Q: What does r2SCAN give for tetragonal SrCa2 (P4/nmm)?
A: The daylight transmittance of a 10 nm film is 64 %, the spectral extent of optical hyperbolicity is 0.00 eV and the avg. Im ε_inter for λ from 800 to 2500 nm is 22.

Task: estimate the r2SCAN result for hexagonal BiInO2 (P6_3/mmc).
Answer: daylight transmittance of a 10 nm film 65 %, spectral extent of optical hyperbolicity 0.98 eV and avg. Im ε_inter for λ from 800 to 2500 nm 0.23

Task: estimate the r2SCAN result for rhombohedral Y2NS (R3m).
Answer: daylight transmittance of a 10 nm film 49 %, spectral extent of optical hyperbolicity 0.22 eV and avg. Im ε_inter for λ from 800 to 2500 nm 2.3

Q: What does r2SCAN give for rhombohedral Ca3Y5S8 (R-3m)?
A: The daylight transmittance of a 10 nm film is 87 %, the spectral extent of optical hyperbolicity is 0.00 eV and the avg. Im ε_inter for λ from 800 to 2500 nm is 9.3.

Q: What does r2SCAN give for orthorhombic Sr3La3Au4 (Amm2)?
A: The daylight transmittance of a 10 nm film is 41 %, the spectral extent of optical hyperbolicity is 0.00 eV and the avg. Im ε_inter for λ from 800 to 2500 nm is 41.

Task: estimate the r2SCAN result for rhombohedral Y8CO4N3 (R-3m).
Answer: daylight transmittance of a 10 nm film 89 %, spectral extent of optical hyperbolicity 0.00 eV and avg. Im ε_inter for λ from 800 to 2500 nm 0.57

Task: estimate the r2SCAN result for tetragonal BaMgAu2Al (I-4m2).
Answer: daylight transmittance of a 10 nm film 33 %, spectral extent of optical hyperbolicity 0.00 eV and avg. Im ε_inter for λ from 800 to 2500 nm 35

Q: What does r2SCAN give for millerite (NiS) (R3m)?
A: The daylight transmittance of a 10 nm film is 27 %, the spectral extent of optical hyperbolicity is 0.11 eV and the avg. Im ε_inter for λ from 800 to 2500 nm is 31.

Task: estimate the r2SCAN result for monoclinic Cs2Au3H6 (C2/m).
Answer: daylight transmittance of a 10 nm film 89 %, spectral extent of optical hyperbolicity 1.14 eV and avg. Im ε_inter for λ from 800 to 2500 nm 0.02

Q: What does r2SCAN give for hexagonal SrAuZn (P-6m2)?
A: The daylight transmittance of a 10 nm film is 36 %, the spectral extent of optical hyperbolicity is 0.00 eV and the avg. Im ε_inter for λ from 800 to 2500 nm is 21.

Task: estimate the r2SCAN+rVV10 result for CaLa4S5 (I4/m).
Answer: daylight transmittance of a 10 nm film 80 %, spectral extent of optical hyperbolicity 0.00 eV and avg. Im ε_inter for λ from 800 to 2500 nm 7.4

Q: What does r2SCAN give for tetragonal La2PtO4 (I4/mmm)?
A: The daylight transmittance of a 10 nm film is 85 %, the spectral extent of optical hyperbolicity is 0.52 eV and the avg. Im ε_inter for λ from 800 to 2500 nm is 0.03.

Task: estimate the r2SCAN result for tetragonal Ca3Hg2 (P4/mbm).
Answer: daylight transmittance of a 10 nm film 46 %, spectral extent of optical hyperbolicity 0.00 eV and avg. Im ε_inter for λ from 800 to 2500 nm 32

Q: What does r2SCAN give for rhombohedral ordered Hf0.375Zr0.5Ti0.125N (R-3m)?
A: The daylight transmittance of a 10 nm film is 61 %, the spectral extent of optical hyperbolicity is 0.00 eV and the avg. Im ε_inter for λ from 800 to 2500 nm is 13.